DFT results

We ran HSE06 on zircon-type YAsO4 and found that its calculated direct gap E_g^dir is 6.11 eV and its calculated E_g (with SOC) is 6.11 eV.